First-principles data

According to r²SCAN, Hf2BN (Cmcm) has a cell volume V of 196.3 Å³ and a number of atoms in the cell of 16.

According to PBEsol, NbTaScLaO8 (I-4) has a cell volume V (Z = 2) of 293.6 Å³.

At the SevenNet-l3i5 (machine-learned potential) level, Pt2Si3 (P63/mmc) shows a cell volume V (Z = 2) of 162.6 Å³.

At the HSE06 level, TaVGe (tantalum vanadium germanide) (P4/nmm) shows a cell volume V of 90.49 Å³, a number of formula units Z of 2 and a volume per atom of 15.08 Å³.

At the HSE06 level, ScNa2SbS4 (P2/m) shows a cell volume V (8 atoms) of 171.9 Å³ and a volume per atom of 21.48 Å³.

At the PBE+D3(BJ) level, HfTiSe4 (hafnium titanium selenide) (C2/m) shows a cell volume V of 268.7 Å³, a number of formula units Z of 2 and a volume per atom of 22.39 Å³.

According to r²SCAN, BaCdO2 (barium cadmium oxide) (P4/mmm) has a cell volume V of 70.36 Å³, a number of formula units Z of 1 and a volume per atom of 17.59 Å³.

According to r2SCAN+U, CaCrF6 (R-3) has a cell volume V (hexagonal axes, 24 atoms) of 343.0 Å³.